First-principles data

Compound & Symmetry & Functional & ΔE$_{hull}$ [meV/atom] & Cohesion energy [eV per atom] & DOS at E$_F$ [per eV per atom] & Bare Sommerfeld coefficient [mJ/(mol K²)] & Density ρ [g cm⁻³] & Energy of formation including the spin-orbit interaction [eV per atom] \\
\hline
Ba$_2$PdAuSb$_2$ & P$\bar{6}$m2 & r2SCAN+rVV10 & 0.0 & 4.10 & 0.22 & 3.06 & 7.52 & -1.046 \\
La$_8$Ir$_3$PTe$_4$ & R$\bar{3}$m & r2SCAN+rVV10 & 31 & 5.82 & 0.63 & 23.8 & 7.64 & -1.411 \\
Ni3IrZn & P21/c & DFT-r2SCAN & 22 & 4.60 & 0.77 & 9.10 & 12.19 & -0.094 \\
La2Au4ZnSn & P-3m1 & DFT-r2SCAN & 59 & 4.02 & 0.72 & 13.52 & 11.17 & -0.743 \\